First-principles data

Compound; Symmetry; Theory; Result
C12H4I4O2S4; P-1; r2SCAN+rVV10+SOC; cell volume V (Z = 1) 431.8 Å³
BAl3N2As2; Cmm2; r²SCAN; "volume of the conventional unit cell 219.8 Å³; number of atoms in the cell 16; volume per atom 13.74 Å³"
ordered Hg0.5Zn0.5S0.25Te0.75; Cm; Stillinger-Weber (force field); "unit cell volume 459.0 Å³; number of atoms in the cell 16"
IrCuAl6; P-6m2; GGA-PBE; "unit cell volume 125.0 Å³; number of formula units Z 1"
Ba2PbWO6; I4/m; r²SCAN; "unit-cell volume (Z = 2) 322.2 Å³; volume per atom 16.11 Å³"
Pb3CdSn2Te6; Amm2; r²SCAN; cell volume V (24 atoms) 793.3 Å³
olivine LiFePO4; -; PET-OMat-S (machine-learned potential); "unit cell volume 301.4 Å³; number of formula units Z 4"
inverse spinel Cd2SnO4; Imma; GGA-PBE; "cell volume V (Z = 4) 405.3 Å³; volume per atom 14.47 Å³"
SrPd2P2; I4/mmm; r²SCAN; "unit cell volume 176.4 Å³; number of atoms in the cell 10"
ordered PbZr0.5Ti0.5O3; Pmm2; GGA-PBE; "unit cell volume 143.4 Å³; number of atoms in the cell 10; volume per atom 14.34 Å³"
Au2Cu3; R-3m; LAK; "volume of the conventional unit cell (hexagonal axes, 15 atoms) 241.6 Å³; volume per atom 16.11 Å³"
hexagonal NiTe; -; r²SCAN; unit cell volume (4 atoms) 73.00 Å³
LiCo2Sb6; R-3; r²SCAN; "volume of the unit cell (hexagonal axes) 1156 Å³; number of atoms in the cell 54"
Sr3LaTe4; Cmmm; r2SCAN+rVV10; "cell volume V 573.3 Å³; number of atoms in the cell 16"
ScZrIn; P63/mmc; PET-OMat-S (machine-learned potential); volume of the conventional unit cell (6 atoms) 136.1 Å³
BaAcNpO6; P-31c; r²SCAN; conventional cell volume (Z = 2) 335.2 Å³